According to r2SCAN+rVV10, alpha-germanium selenide (Pnma, No. 62) has a unit cell volume (8 atoms) of 189.2 Å³ and a volume per atom of 23.65 Å³.

According to r2SCAN, Mn2In2Ti4N5 (P-3m1, No. 164) has a volume of the unit cell of 156.8 Å³, a number of atoms in the cell of 13 and a volume per atom of 12.06 Å³.

According to PBEsol, CrAsTe (Pca21) has a conventional cell volume (12 atoms) of 247.8 Å³.

At the HSE06 level, Ba16Sr7CuU8O48 (P-1, No. 2) shows a unit-cell volume of 1363 Å³ and a number of formula units Z of 1.

At the SevenNet-0 (machine-learned potential) level, Y2ScBiO6 (R3) shows a unit-cell volume (hexagonal axes) of 440.9 Å³ and a number of atoms in the cell of 30.

According to r2SCAN, FeCoPd4 (C2/m) has a cell volume (Z = 2) of 167.9 Å³ and a volume per atom of 13.99 Å³.

At the r2SCAN level, Ac(OH)2Cl (Pnma) shows a volume of the conventional unit cell (Z = 4) of 348.0 Å³.

According to AM05, SrS3 (P-421m) has a unit cell volume of 172.8 Å³ and a number of atoms in the cell of 8.

According to r2SCAN, Sn2Si7Ge (Cm, No. 8) has a cell volume of 459.4 Å³, a number of formula units Z of 2 and a volume per atom of 22.97 Å³.

According to PET-MAD-S 1.6 (machine-learned potential), ordered RuGe0.75Si0.25 (R3, No. 146) has a volume of the conventional unit cell (hexagonal axes, 24 atoms) of 338.3 Å³ and a volume per atom of 14.10 Å³.

At the PBEsol level, ScHf5 (P-62m, No. 189) shows a unit cell volume (Z = 1) of 130.0 Å³.

According to SevenNet-l3i5+D3(BJ) (machine-learned potential), CsAcSe2 (P63/mmc, No. 194) has a unit cell volume (Z = 2) of 294.3 Å³.

According to r2SCAN, orthorhombic tungsten phosphide has a volume of the unit cell (8 atoms) of 116.3 Å³ and a volume per atom of 14.54 Å³.

At the BEEF-vdW level, CaGa2 (P63/mmc) shows a unit cell volume of 132.1 Å³ and a number of atoms in the cell of 6.

At the PBEsol level, titanium dioxide-II shows a cell volume V (12 atoms) of 122.0 Å³.

At the PBEsol level, Nb3Ru (Cmcm, No. 63) shows a unit cell volume (16 atoms) of 260.7 Å³.

At the MS1 level, Hf2ScN (P63/mmc, No. 194) shows a volume of the conventional unit cell (8 atoms) of 140.4 Å³.

At the r2SCAN+U level, Y2FeSnO7 (C2/m, No. 12) shows a unit cell volume (Z = 4) of 532.4 Å³.

According to PBEsol, TiPtZn2 (Fm-3m) has a volume of the conventional unit cell (16 atoms) of 225.1 Å³ and a volume per atom of 14.07 Å³.

According to PBEsol, lithium hexafluoroarsenate (R-3, No. 148) (remark: doubtful) has a cell volume (hexagonal axes, 24 atoms) of 286.9 Å³ and a volume per atom of 11.96 Å³.

At the r2SCAN0 level, sodium triborate (P21/c, No. 14) shows a cell volume of 1177 Å³, a number of formula units Z of 12 and a volume per atom of 10.90 Å³.

According to r2SCAN, NaLi4Zn3F12 (Im-3, No. 204) has a cell volume V of 400.8 Å³ and a number of atoms in the cell of 40.

According to GFN1-xTB (tight binding), ordered GaP0.75As0.25 (Amm2, No. 38) has a unit cell volume of 365.3 Å³ and a number of atoms in the cell of 16.

According to PBEsol, BeZnCd2SeTe3 (Amm2, No. 38) has a unit cell volume (16 atoms) of 444.5 Å³ and a volume per atom of 27.78 Å³.